Simulation summary

Compound	Space group	Case	Method	Remark	Result	measured
Sr4BiAsI2	P2/m	-	r2SCAN+rVV10	-	average volume per atom 37.9 Å³ per atom	-
Br5Rb3Zn	Pnma, orthorhombic	-	r2SCAN and r2SCAN+rVV10	-	high-frequency dielectric constant 2.80; lattice contribution to the static dielectric constant 3.25; index of refraction (n) 1.67; birefringence Δn 0.011; reflectivity below the band gap 0.064; electronic polarisability 27.6 Å³ per formula unit	Br5Rb3Zn (phase not stated): refractive index = 1.656 (at 589 nm)
tetragonal strontium molybdate	-	Nb_Mo defect	hybrid DFT (HSE06)	further charges may be stable	E(1+/1−) - E_VBM 1.50 eV; E_CBM - E(1+/1−) 3.74 eV	-
Cd2CuGaTe4	I-4, tetragonal	-	hybrid DFT (HSE06)	-	computed energy band gap 1.26 eV	-
AlInNa2S4	I-4, tetragonal	-	hybrid DFT (HSE06)	-	average volume per atom 24.7 Å³ per atom	-
RhSnSr	P4/nmm, tetragonal	under uniaxial strain of +3% in the [110] direction, other dimensions fixed	DFT (r2SCAN)	-	min. optical phonon freq. at Γ (imag. as negative) 71.61 cm^-1	-
Ga12Mn	Im-3, cubic	-	DFT-PBEsol	-	bulk elastic modulus 76 GPa	-
lanthanum phosphide	P63/mmc, hexagonal	-	r2SCAN+rVV10	-	(ρλ)_max (worst transport axis) 467 ×10⁻¹⁶ Ω m²	-
Cu2O2F	I4/mmm	-	DFT (r2SCAN)	-	ħω_p 1.88 eV; root-mean-square Fermi velocity 2.37 ×10⁵ m/s; ρλ 35.1 ×10⁻¹⁶ Ω m²; lowest plasma frequency ωp 1.71 eV; largest principal value of ωp 1.95 eV; ρ0λ along the best axis 33.7 ×10⁻¹⁶ Ω m²	-
I8LiSc3	R-3m, rhombohedral	-	r2SCAN+rVV10	-	formation enthalpy -1.38 eV atom⁻¹	-
Ag2RbS4V	Ama2, orthorhombic	-	r2SCAN+rVV10	-	main component Vzz of the EFG tensor at Rb -2.84 ×10²¹ V/m²; Rb-site field-gradient asymmetry parameter 0.57; magnitude of the Rb quadrupole coupling constant 9.17 MHz; highest zero-field quadrupole resonance frequency of the Rb nuclei 4.82 MHz; main component Vzz of the EFG tensor at V -1.42 ×10²¹ V/m²; V-site field-gradient asymmetry parameter 0.66	-
Ba7SiO4(BO3)3Br	P63mc	-	DFT (r2SCAN)	-	band-gap shift per unit pressure 37.7 meV/GPa; computed bandgap volume deformation potential αV -2.64 eV; computed dE_g^dir/d ln V -2.64 eV; modulus of hydrostatic compression 70.0 GPa	-
glassy Ta–Ba–Si–O (19.2 at.% Ta, 7.5 at.% Ba, 5.9 at.% Si and 67.4 at.% O)	-	-	r2SCAN+rVV10	a learned potential made the glass	electronic contribution to the dielectric constant 3.62; static dielectric constant ε0 14.8	-
C7Mo2Sc5	Imm2, orthorhombic	-	DFT (r2SCAN)	-	average volume per atom 11.8 Å³ per atom	-
(331) PbPd2Sc surface	Fm-3m, cubic	-	DFT (r2SCAN)	-	vacuum work function 4.25 eV	-
V2CrSi6	C222	-	WC	-	density of electronic states g(E) within roughly 0.2 eV on either side of the Fermi level 0.572 states/eV per atom	-
δ-Ni2Si(001) deposited on orthorhombic K2S3(010), coincidence cell 3	-	-	r2SCAN+rVV10	this method failed a lab check: work of separation	interfacial work of separation 1.73 J/m²	-
In4BiSb3	P-43m	+2.4% uniaxial strain along [001]	CAM-B3LYP	doubtful: the cell may not be fully relaxed	average volume per atom 35.5 Å³ per atom	-
PtS	P42/mmc	Ta substituting for Pt, 1 in 16	DFT (r2SCAN)	doubtful: the moment doesn't fit the electron count, so bands are partly filled on this k-mesh	computed E_LUMO − E_HOMO 0.000 eV	-
tetragonal Dy2O2Te(101) deposited on TiO2(110) [P42/mnm]	-	-	r2SCAN+rVV10	-	interfacial work of separation 0.999 J/m²; shortest film–substrate distance 2.28 Å; interface dipole barrier -1.70 eV	-
N3Na4Tc	Cc, monoclinic	-	DFT (r2SCAN)	-	mean Na Bader volume 9.6 Å3; mean Tc Bader volume 23.9 Å3; mean N Bader volume 22.4 Å3	-
GeSiY2	P21/m, monoclinic	-	DFT (r2SCAN)	-	G 65.7 GPa; Young's modulus 158 GPa; Poisson ratio 0.20; theoretical density 5.20 g/cm³; modulus of hydrostatic compression 89.0 GPa; universal elastic anisotropy index 0.50	-
FeO6SbZr	P312, trigonal	-	r2SCAN+U	-	me* in the ab plane 3.2 m0; electron effective mass along c 12 m0	-
GeMn2Se4 olivine	-	evaluated at temperature T = 300 K	DFT (r2SCAN)	-	median mean free path Λ of thermal energy carriers 24 nm; median phonon group velocity (heat-carrying modes) 2.0 km s⁻¹; median lifetime of heat-carrying phonons 10 ps	-
Pb5SeSnTe5	Pm, monoclinic	-	mBJ	-	computed energy band gap 0.75 eV	-
C24H26N4O14	P-1, triclinic	-	r2SCAN+rVV10	-	average volume per atom 9.3 Å³ per atom	-
InAlBAs3	Pm	-	hybrid DFT (HSE06)	-	mean interatomic distance between indium and its 4 nearest neighbouring atoms 2.553 Å	-
Pb2CdOsO6	P21/c	-	DFT (r2SCAN)	-	site-resolved magnetic moment (Os) 0.97 μB	-
strontium nickelate	P63mc, hexagonal	-	hybrid DFT (HSE06)	-	computed energy band gap 3.06 eV	-
Sr4Sb2O	I4mm	-1% uniaxial strain along [001]	TASK	-	computed lowest direct bandgap 2.134 eV	-
As2Ca2Mg	Cmc21, orthorhombic	-	r2SCAN+rVV10	-	computed Eg^dir 1.84 eV	-
GaMg4Sn3	Pmm2, orthorhombic	-	DFT (r2SCAN)	-	DOS at the Fermi level (SOC included) 0.35 per eV per atom	-